With DFT-r2SCAN, we obtain for NiPt9Cu2 (space group P4/mmm, tetragonal) an energy above the convex hull of 8 meV per atom, a cohesion energy of 5.42 eV per atom, a density of states at the Fermi level of 0.80 per eV per atom, a band-structure Sommerfeld coefficient γ_band of 22.7 mJ/(mol K²), a density ρ of 18.68 g/cc and a formation energy per atom including spin-orbit coupling of -0.107 eV per atom.
With DFT-r2SCAN, we obtain for Pd5Pb3 a reaction volume change ΔV/V_0 (elements → compound) of -9.77 %, a formation enthalpy of -232.8 kJ/mol, an E(compound) − E(competing phases) of -4.56 kJ/mol, an elastic modulus of 82.4 GPa, a modulus of hydrostatic compression of 112 GPa and an isotropic shear modulus G of 30 GPa.
Calculations on NiGa2CrO6 (space group C2/c) with r²SCAN+U yield a vibrational entropy at 50 K of 6 J/(mol K), a vibrational entropy at 100 K of 33 J/(mol K), a vibrational entropy at 200 K of 103 J/(mol K), a vibrational entropy at 298 K of 168 J/(mol K), a vibrational entropy at 600 K of 315 J/(mol K) and a vibrational entropy at 1000 K of 435 J/(mol K).
With r²SCAN+rVV10, we obtain for GaNb2Te4 (space group C2/m, monoclinic) an energy above the convex hull of 118 meV per atom, a cohesion energy of 4.24 eV per atom, a density of states at the Fermi level of 0.37 per eV per atom, a band-structure Sommerfeld coefficient γ_band of 6.16 mJ/(mol K²), a density ρ of 6.94 g/cc and a formation energy per atom including spin-orbit coupling of -0.434 eV per atom.
Calculations on SrNi2B2 (space group Cmcm, orthorhombic) with DFT-r2SCAN yield an energy above the convex hull of 0.0 meV per atom, a cohesion energy of 5.09 eV per atom, a density of states at the Fermi level of 0.34 per eV per atom, a band-structure Sommerfeld coefficient γ_band of 3.95 mJ/(mol K²) and a density ρ of 5.02 g/cc.
Measurements on CuGaSe2 (chalcopyrite, I-42d) at ambient pressure find a linear thermal expansion coefficient of 5 10⁻⁶/K (along c). Calculations on chalcopyrite CuGaSe2 (space group I-42d) (at 2 GPa) with DFT-r2SCAN yield a lowest optical-branch frequency at the BZ center (negative for an imaginary mode) of 62.02 1/cm, a directionally averaged linear coefficient of thermal expansion (CTE) at 300 K of 7.086 ppm/°C, a heat-capacity-weighted average of the mode Grüneisen parameters at 300 K of 0.932, a Cp (300 K) of 94.56 J/(mol K) and an entropy at 298.15 K of 141.96 J/(mol K).
With DFT-r2SCAN, we obtain for Mn6Ge5 (space group C2/m, monoclinic) an energy above the convex hull of 64 meV per atom, a cohesion energy of 3.63 eV per atom, a density of states at the Fermi level of 0.45 per eV per atom, a band-structure Sommerfeld coefficient γ_band of 11.7 mJ/(mol K²) and a density ρ of 7.02 g/cc.
Calculations on HfTiVSe6 (space group Cm, monoclinic) (uniaxial strain ∥ [010]: +1.5%) with PBEsol+DMFT yield a Sommerfeld coefficient γ of 35.919 mJ/(mol K²).
With r²SCAN+U, we obtain for BaMn(PO4)F2 (space group P21/c) a vibrational entropy at 50 K of 17.1 J/(mol K), a vibrational entropy at 100 K of 54.0 J/(mol K), a vibrational entropy at 200 K of 127.8 J/(mol K), a vibrational entropy at 298 K of 188.1 J/(mol K), a vibrational entropy at 600 K of 317.7 J/(mol K) and a vibrational entropy at 1000 K of 424.8 J/(mol K).
With r²SCAN+rVV10, we obtain for Tl2MnSb2Se6 (space group C2/m, monoclinic) an energy above the convex hull of 51 meV per atom, a cohesion energy of 3.14 eV per atom, a density of states at the Fermi level of 0.44 per eV per atom, a band-structure Sommerfeld coefficient γ_band of 11.3 mJ/(mol K²), a density ρ of 6.52 g/cc and a formation energy per atom including spin-orbit coupling of -0.393 eV per atom.
Calculations on Ag2FeAlO4 (space group P-3m1) with r²SCAN+U yield a C_V at 50 K of 28.0 J/(mol K), a C_V at 100 K of 64.0 J/(mol K), a C_V at 200 K of 122.4 J/(mol K), a C_V at 298 K of 154.4 J/(mol K), a C_V at 600 K of 185.6 J/(mol K) and a C_V at 1000 K of 194.4 J/(mol K).
Calculations on BaCaCoN2 (space group C2/m, monoclinic) with DFT-r2SCAN yield a vibrational entropy at 50 K of 13.5 J/(mol K), a vibrational entropy at 100 K of 41.5 J/(mol K), a vibrational entropy at 200 K of 93.5 J/(mol K), a vibrational entropy at 298 K of 133.0 J/(mol K), a vibrational entropy at 600 K of 213.0 J/(mol K) and a vibrational entropy at 1000 K of 274.5 J/(mol K).
Calculations on BaIn2Sn3 (space group C2/m, monoclinic) with DFT-r2SCAN yield an energy above the convex hull of 89 meV per atom, a cohesion energy of 3.07 eV per atom, a density of states at the Fermi level of 0.41 per eV per atom, a band-structure Sommerfeld coefficient γ_band of 5.82 mJ/(mol K²), a density ρ of 6.59 g/cc and a formation energy per atom including spin-orbit coupling of -0.299 eV per atom.
Calculations on BaAg2AuIn (space group Imm2) with DFT-r2SCAN yield an energy above the convex hull of 37 meV per atom, a cohesion energy of 3.12 eV per atom, a density of states at the Fermi level of 0.36 per eV per atom, a band-structure Sommerfeld coefficient γ_band of 4.30 mJ/(mol K²), a density ρ of 8.68 g/cc and a formation energy per atom including spin-orbit coupling of -0.406 eV per atom.
Calculations on YPt7Ge2 (space group I4/mmm) with DFT-r2SCAN yield an energy above the convex hull of 10 meV per atom, a cohesion energy of 5.87 eV per atom, a density of states at the Fermi level of 0.28 per eV per atom, a band-structure Sommerfeld coefficient γ_band of 6.5 mJ/(mol K²), a density ρ of 15.78 g/cc and a formation energy per atom including spin-orbit coupling of -0.658 eV per atom.
With PBEsol+DMFT, we obtain for Ni5Ge (space group P2/m, monoclinic) a Sommerfeld coefficient γ of 31.344 mJ/(mol K²).
With DFT-r2SCAN, we obtain for Sr2InAl (space group P4/mmm, tetragonal) an energy above the convex hull of 102 meV per atom, a cohesion energy of 2.72 eV per atom, a density of states at the Fermi level of 0.52 per eV per atom, a band-structure Sommerfeld coefficient γ_band of 4.88 mJ/(mol K²) and a density ρ of 4.10 g/cc.
Calculations on Ir3PtNi2 (space group P3m1, trigonal) with PBEsol+DMFT yield a Sommerfeld coefficient γ of 41.106 mJ/(mol K²).
With r²SCAN+rVV10, we obtain for K2CuNbS4 (space group Fddd, orthorhombic) a C_V at 50 K of 68.8 J/(mol K), a C_V at 100 K of 123.2 J/(mol K), a C_V at 200 K of 167.2 J/(mol K), a C_V at 298 K of 182.4 J/(mol K), a C_V at 600 K of 195.2 J/(mol K) and a C_V at 1000 K of 197.6 J/(mol K).
With r²SCAN+rVV10, we obtain for CaLaTeSe (space group R3m, rhombohedral) an energy above the convex hull of 66 meV per atom, a cohesion energy of 4.95 eV per atom, a density of states at the Fermi level of 0.46 per eV per atom, a band-structure Sommerfeld coefficient γ_band of 4.36 mJ/(mol K²), a density ρ of 5.39 g/cc and a formation energy per atom including spin-orbit coupling of -2.031 eV per atom.
With PBEsol+DMFT, we obtain for VNiAs (space group Pnma, orthorhombic) (uniaxial strain ∥ [100]: +3%) a Sommerfeld coefficient γ of 4.005 mJ/(mol K²).
Calculations on a-TaSiLaOx (Ta:Si:La = 63:24:13) with r²SCAN+rVV10 (remark: a learned potential made the glass) yield a phonon entropy at 300 K of 2.36 k_B per atom and a zero-point energy (ZPE) of 77.0 meV per atom.
With DFT-r2SCAN, we obtain for Cs2DyNp3O12 (space group R-3m, rhombohedral) (remark: 4f levels left out) an energy above the convex hull of 9 meV per atom, a density of states at the Fermi level of 0.75 per eV per atom, a band-structure Sommerfeld coefficient γ_band of 31.9 mJ/(mol K²), a density ρ of 6.51 g/cc and a net moment of the non-4f electrons of 2 μB per formula unit.
With DFT-r2SCAN, we obtain for K8Au2OSe (space group Cmmm, orthorhombic) an energy above the convex hull of 80 meV per atom, a cohesion energy of 2.24 eV per atom, a density of states at the Fermi level of 0.28 per eV per atom, a band-structure Sommerfeld coefficient γ_band of 8.0 mJ/(mol K²), a density ρ of 2.67 g/cc and a formation energy per atom including spin-orbit coupling of -0.643 eV per atom.
Calculations on the (100) surface of La2Cu2O5 (space group Pbam) (5.4 Å film) with PBEsol+DMFT yield a Sommerfeld coefficient γ of 10.584 mJ/(mol K²).
With r²SCAN+rVV10, we obtain for amorphous B36Ge34Si30 oxide (remark: a learned potential made the glass) a phonon entropy at 300 K of 1.91 k_B per atom and a zero-point energy (ZPE) of 104 meV per atom.
With DFT-r2SCAN, we obtain for Ba2Cu3VS6 (space group C2/c) a vibrational entropy at 50 K of 72 J/(mol K), a vibrational entropy at 100 K of 173 J/(mol K), a vibrational entropy at 200 K of 324 J/(mol K), a vibrational entropy at 298 K of 430 J/(mol K), a vibrational entropy at 600 K of 629 J/(mol K) and a vibrational entropy at 1000 K of 780 J/(mol K).
With DFT-r2SCAN, we obtain for Cu2GeTeSe2 (space group Imm2, orthorhombic) an energy above the convex hull of 11 meV per atom, a cohesion energy of 3.40 eV per atom, a density of states at the Fermi level of 0.03 per eV per atom, a band-structure Sommerfeld coefficient γ_band of 0.36 mJ/(mol K²), a density ρ of 5.79 g/cc and a formation energy per atom including spin-orbit coupling of -0.233 eV per atom.
With DFT-r2SCAN, we obtain for Ti5Ta2Al2 (space group C2/m, monoclinic) an energy above the convex hull of 83 meV per atom, a cohesion energy of 5.34 eV per atom, a density of states at the Fermi level of 0.75 per eV per atom, a band-structure Sommerfeld coefficient γ_band of 16.02 mJ/(mol K²), a density ρ of 7.10 g/cc and a formation energy per atom including spin-orbit coupling of -0.177 eV per atom.
Calculations on Rb2AuI6 (space group P-1, triclinic) with r²SCAN+rVV10 yield an energy above the convex hull of 78 meV per atom, a cohesion energy of 2.32 eV per atom, a density of states at the Fermi level of 0.16 per eV per atom, a band-structure Sommerfeld coefficient γ_band of 3.33 mJ/(mol K²), a density ρ of 4.73 g/cc and a formation energy per atom including spin-orbit coupling of -0.733 eV per atom.
With DFT-r2SCAN, we obtain for V4CrFe (space group P4/mmm) an energy above the convex hull of 8 meV per atom, a cohesion energy of 4.52 eV per atom, a density of states at the Fermi level of 0.68 per eV per atom, a band-structure Sommerfeld coefficient γ_band of 9.60 mJ/(mol K²) and a density ρ of 6.84 g/cc.
Experimentally, Hf3Si2 (P4/mbm) has a density of 10.92 g/cm³ (U3Si2 type). Calculations on Hf3Si2 (space group P4/mbm, tetragonal) with DFT-r2SCAN yield a 300 K volume of 18.07 Å3/atom, a density at 300 K of 10.87 g/cc, a static bulk modulus B_0 of 149 GPa, a bulk modulus at 0 K of 147 GPa, a bulk modulus at 300 K of 145 GPa and a constant-pressure heat capacity at 300 K of 116.5 J/(mol K).